First-principles data

formula; symmetry; functional; result
Ta2CSb2; R-3m; r²SCAN+D3(BJ); "unit cell volume (hexagonal axes) 291.0 Å³; number of atoms in the cell 15"
PtSeTe; P3m1; DFT-PBEsol; "conventional cell volume 65.45 Å³; number of formula units Z 1; volume per atom 21.82 Å³"